First-principles data

Q: What does r²SCAN give for monoclinic ordered ZnSiAs1.5P0.5 (C2)?
A: The conduction-band effective mass along b is 0.30 m0, the electron m* at 4° relative to the c axis is 0.40 m0 and the m_e* at 4° from the (100) plane normal is 0.45 m0.

Task: estimate the r²SCAN+rVV10 result for monoclinic AsBa4Br2P (P2/m).
Answer: electron m* at 9° relative to the a–b plane normal 0.46 m0 and effective electron mass m*_e (⊥ to that direction) 0.47 m0

Q: What does r²SCAN+rVV10 give for W3MoSe6S2 (P3m1)?
A: The ab-plane effective electron mass is 0.29 m0.

Q: What does r²SCAN give for Fr2AmTe3O12 (R-3m)?
A: The ab-plane effective electron mass is 6.7 m0 and the m_e* along c is 4.1 m0.